Computed values

MnCoSb (space group Fm-3m, no. 225)
functional: r²SCAN
mean Bader charge (Mn): 0.68 e
mean Bader charge (Co): -0.41 e
mean Bader charge (Sb): -0.28 e

Y2ZnSe (space group Cmcm, no. 63)
functional: r²SCAN
wavelength (dip in reflectance): 400 nm
reflectance (dip in reflectance): 23 %

CaV2O5 (space group Cmcm, no. 63)
functional: r2SCAN+U
Neel temperature: 6.8 K
mean field temperature: 53 K
Curie Weiss temperature: 0.46 K

V6Mo5Si (space group Immm)
functional: r²SCAN
interband ε2 (0.5 eV): 100
interband ε2 (0.75 eV): 81
interband ε2 (1 eV): 63
interband ε2 (1.25 eV): 52
interband ε2 (1.5 eV): 43
interband ε2 (2 eV): 31

Ni3AgIn4 (space group Im-3m, no. 229)
functional: LAK
calculated band gap: 0.00 eV

Sr4CrRuO8 (space group Cmmm, no. 65)
functional: HSE
sizes of the largest moments within atomic spheres (Cr): 2.31 μB
sizes of the largest moments within atomic spheres (Ru): 1.53 μB
sizes of the largest moments within atomic spheres (O): 0.13 μB

GaZr2Te4 (space group C2/m, no. 12)
functional: r2SCAN+rVV10
remark: metallic, and in good metals electrons carry most of the heat
bulk over shear modulus: 1.43
longitudinal sound speed: 3.06 km/s
transverse sound speed: 1.84 km/s
mean sound speed: 2.04 km/s
Debye temperature: 194 K
minimum lattice thermal conductivity: 0.38 W/(m K)

Ta2V3Mo (space group R-3m)
functional: GGA-PBEsol
bulk modulus: 225 GPa

Cs3Ag2PbF9 (space group P-3m1, no. 164)
functional: r²SCAN
field gradient Vzz (Ag): -0.24 ×10²¹ V/m²
field gradient's asymmetry (Ag): 0.00
field gradient Vzz (Pb): -0.95 ×10²¹ V/m²
field gradient's asymmetry (Pb): 0.00

Na2Ni(CO3)2 (space group R-3)
functional: r2SCAN+U
calculated least direct gap: 3.85 eV

Ga5Al2N7 (space group Imm2), O substituting for N (site 2 of 4), 7.14% O
functional: HSE
calculated widest gap near the Fermi level: 2.805 eV
calculated gap between filled and empty levels: 0.000 eV

FeAlBO4 (space group Pnma, no. 62)
functional: r2SCAN+U
shear modulus: 72 GPa
Young's modulus: 191 GPa

antiperovskite Yb3SnO (space group Pm-3m)
functional: r2SCAN+rVV10
magnetic moment: 0.00 μB per atom

Ni in place of Ti at the interface of C54-TiSi2(010) on Si(001), 1.35×10¹⁴ per cm²
functional: HSE
remark: another sort of site lies lower; an idealized interface; the same calculation in r2SCAN failed its lab check
shift of the electron barrier (doped less clean): 0.13 eV

Zr2CoNi (space group Amm2), -1% uniaxial strain along [001]
functional: vdW-DF3-opt1
calculated band gap: 0.00 eV

TaZn2 (space group P63/mmc)
functional: r²SCAN
volume: 14.6 Å³ per atom